First-principles data

- AgRh0.767Ga0.233O2 in R-3m, random alloy: HSE06 hybrid DFT E_c(k ≈ (0, 0.31, 0.95)) − E_VBM 2.52 eV
- SnTe0.25Se0.75 in Pnma, random alloy: HSE06 hybrid DFT E_c(k ≈ (0, 0.3, 0.24)) − E_VBM 1.22 eV, E_c(k ≈ (0, 0.43, 0.1)) − E_VBM 1.32 eV